First-principles data

Compound & Space group & Case & Theory & Remark & Result \\
\hline
Cu3VTe3S & R3m & - & r²SCAN & - & vibrational entropy S_vib at T = 50 K 39.2 J/(mol K); vibrational entropy S_vib at T = 100 K 106.4 J/(mol K); vibrational entropy S_vib at T = 200 K 212.0 J/(mol K); vibrational entropy S_vib at T = 298 K 284.0 J/(mol K); vibrational entropy S_vib at T = 600 K 418.4 J/(mol K); vibrational entropy S_vib at T = 1000 K 519.2 J/(mol K) \\
RhAg2Zn5 & I4/mmm & - & r²SCAN & - & E_hull 25 meV atom⁻¹; energy of cohesion 2.51 eV/atom; D(E_F) 0.27 per eV per atom; bare electronic specific heat coefficient γ 5.04 mJ/(mol K²); mass density 9.24 g cm⁻³ \\
Rh3InPbS2 & R-3m & - & r²SCAN & - & E_hull 23 meV atom⁻¹; energy of cohesion 4.47 eV/atom; D(E_F) 0.23 per eV per atom; bare electronic specific heat coefficient γ 3.78 mJ/(mol K²); mass density 8.97 g cm⁻³; DFT+SOC formation energy -0.537 eV/atom \\
BaFeF4 & Cmc21 & - & r²SCAN+U & - & heat capacity at constant volume (50 K) 35.4 J/(mol K); heat capacity at constant volume (100 K) 78.6 J/(mol K); heat capacity at constant volume (200 K) 120.0 J/(mol K); heat capacity at constant volume (298 K) 134.4 J/(mol K); heat capacity at constant volume (600 K) 145.2 J/(mol K); heat capacity at constant volume (1000 K) 148.2 J/(mol K) \\
TaMo & Cmmm & - & GGA-PBEsol & - & wavenumber of the lowest-lying optical phonon at the Brillouin zone centre (negative if imaginary) 172.8 cm⁻¹; linear CTE α_avg (300 K) 5.605 ×10⁻⁶ K⁻¹; macroscopic Grüneisen parameter at room temperature 1.688; molar heat capacity at constant pressure and 300 K 48.46 J/(mol K); S_298.15 64.80 J/(mol K) \\
NiSnSb2 & P3m1 & - & PBEsol+DMFT & - & γ 5.952 mJ/(mol K²) \\
Ti6O & P-31m & - & PBEsol+DMFT & - & γ 13.573 mJ/(mol K²) \\
amorphous Zr67W28Ir5 & - & - & r²SCAN & a learned potential made the glass; some cells are partly ordered & total DOS at the Fermi level 0.95 per eV per atom; Sommerfeld parameter γ without mass enhancement 2.6 ×10⁻⁴ k_B/K per atom \\
Tb4Mg3Co2 & P2/m & - & PBEsol+DMFT at 600 K with a fixed double counting & 4f levels left out & relative DMFT spectral weight of the magnetic ions at the poorer gap edge (taken as 0 for no gap or a gap set by a wide band) 0.00 %; electronic heat capacity coefficient by DMFT 25.11 mJ/(mol K²) \\
Ni6SnSb & R-3m & superlattice, 2/2 stacking & PBEsol+DMFT & - & γ 12.136 mJ/(mol K²) \\
Ga8As7N & F-43m & - & r²SCAN & - & vibrational entropy S_vib at T = 50 K 51 J/(mol K); vibrational entropy S_vib at T = 100 K 162 J/(mol K); vibrational entropy S_vib at T = 200 K 357 J/(mol K); vibrational entropy S_vib at T = 298 K 496 J/(mol K); vibrational entropy S_vib at T = 600 K 763 J/(mol K); vibrational entropy S_vib at T = 1000 K 963 J/(mol K) \\
CaCuAl3 & Pnma & - & r²SCAN & - & E_hull 23 meV atom⁻¹; energy of cohesion 3.67 eV/atom; D(E_F) 0.27 per eV per atom; bare electronic specific heat coefficient γ 3.20 mJ/(mol K²); mass density 3.34 g cm⁻³ \\
Ta2CoRh & P4/mmm & - & r²SCAN & - & E_hull 69 meV atom⁻¹; energy of cohesion 6.82 eV/atom; D(E_F) 0.62 per eV per atom; bare electronic specific heat coefficient γ 5.84 mJ/(mol K²); mass density 14.49 g cm⁻³; DFT+SOC formation energy -0.300 eV/atom \\
Mn3RuRh12 & P4/mmm & - & r²SCAN & - & E_hull 12 meV atom⁻¹; energy of cohesion 5.24 eV/atom; D(E_F) 1.00 per eV per atom; bare electronic specific heat coefficient γ 37.6 mJ/(mol K²); mass density 11.36 g cm⁻³ \\
Zr6GaP2 & P-62m & - & r²SCAN & - & E_hull 48 meV atom⁻¹; energy of cohesion 5.81 eV/atom; D(E_F) 0.25 per eV per atom; bare electronic specific heat coefficient γ 5.40 mJ/(mol K²); mass density 6.47 g cm⁻³ \\
V4AuZnC2 & P-6m2 & - & r²SCAN & - & E_hull 51 meV atom⁻¹; energy of cohesion 5.29 eV/atom; D(E_F) 0.45 per eV per atom; bare electronic specific heat coefficient γ 8.56 mJ/(mol K²); mass density 8.42 g cm⁻³; DFT+SOC formation energy -0.445 eV/atom \\